DFT results

Bi2 Ga1 La1 (space group P6/mmm) | r²SCAN | modulus of rigidity (G): 32 GPa | Young's modulus E: 81 GPa
C8H18N2O4 (space group P-1) | r2SCAN+rVV10 | modulus of rigidity (G): 8.4 GPa | Young's modulus E: 21.6 GPa | lateral contraction ratio ν: 0.29 | theoretical density: 1.40 g cm⁻³ | bulk modulus −V(∂P/∂V): 16.8 GPa | universal elastic anisotropy index: 0.73
C14 HfFe2 (space group P63/mmc) | r²SCAN | modulus of rigidity (G): 92 GPa | Young's modulus E: 229 GPa
C25H27N3O4 (space group P1) | r2SCAN+rVV10 | modulus of rigidity (G): 3.4 GPa | Young's modulus E: 9.3 GPa | lateral contraction ratio ν: 0.36 | theoretical density: 1.33 g cm⁻³ | bulk modulus −V(∂P/∂V): 11.0 GPa | universal elastic anisotropy index: 1.9